[DFT (r2SCAN)] tetragonal Hf₅Ru₃ [#123]: energy above hull = 45 meV/atom, cohesive energy = 6.94 eV/atom, states at Fermi level = 0.61 per eV per atom, unenhanced Sommerfeld coefficient = 11.52 mJ/(mol K²), density = 13.78 g/cm³, formation energy with spin-orbit coupling = -0.611 eV/atom
[DFT (r2SCAN)] tetragonal Ba₂Nb₅O₉ [#123]: specific heat at 300 K = 0.372 J/(g K), electrons part of heat capacity = 2 J/(mol K)
[DFT (r2SCAN)] orthorhombic La₅Ag₂Si₂ [#64]: energy above hull = 43 meV/atom, cohesive energy = 4.33 eV/atom, states at Fermi level = 1.00 per eV per atom, unenhanced Sommerfeld coefficient = 21.15 mJ/(mol K²), density = 6.19 g/cm³
[DFT (r2SCAN)] CoSbS3 [Pnma]: isochoric heat capacity (50 K) = 24.0 J/(mol K), isochoric heat capacity (100 K) = 58.0 J/(mol K), isochoric heat capacity (200 K) = 98.0 J/(mol K), isochoric heat capacity (298 K) = 111.0 J/(mol K), isochoric heat capacity (600 K) = 121.0 J/(mol K), isochoric heat capacity (1000 K) = 123.5 J/(mol K)
[PBEsol+DMFT] tetragonal WV₄ [#87]: electronic heat capacity coefficient γ = 20.220 mJ/(mol K²)
[DFT (r2SCAN)] rhombohedral Y₃Ir₈In [#160]: energy above hull = 32 meV/atom, cohesive energy = 6.64 eV/atom, states at Fermi level = 0.95 per eV per atom, unenhanced Sommerfeld coefficient = 26.9 mJ/(mol K²), density = 15.05 g/cm³, formation energy with spin-orbit coupling = -0.669 eV/atom
[DFT (r2SCAN)] rhombohedral La₃Ni₂Ga₇ [#166]: energy above hull = 113 meV/atom, cohesive energy = 4.02 eV/atom, states at Fermi level = 0.45 per eV per atom, unenhanced Sommerfeld coefficient = 12.8 mJ/(mol K²), density = 7.43 g/cm³
[PBEsol+DMFT] trigonal CoAu₂Sn₂ [#156]: electronic heat capacity coefficient γ = 7.045 mJ/(mol K²)
[DFT (r2SCAN)] ScB2C2 [Pbam]: vibrational entropy (50 K) = 0.5 J/(mol K), vibrational entropy (100 K) = 6.0 J/(mol K), vibrational entropy (200 K) = 25.5 J/(mol K), vibrational entropy (298 K) = 47.5 J/(mol K), vibrational entropy (600 K) = 106.0 J/(mol K), vibrational entropy (1000 K) = 161.5 J/(mol K)
[PBEsol+DMFT] rhombohedral PdNi₆ [#166], (112̄0) face, 3.8 Å thin film: electronic heat capacity coefficient γ = 286.65 mJ/(mol K²)
[r²SCAN+rVV10, harmonic, at constant volume] tetragonal AgCu₂SbTe₄ [#121]: harmonic heat capacity at 298 K by r2SCAN = 193.6 J/(mol K)
[r²SCAN+rVV10] non-crystalline InSnGaOx (In:Sn:Ga = 60:35:5) (remark: a learned potential made the glass): vibrational entropy at 300 K = 2.57 k_B per atom, zero-point energy = 63.8 meV/atom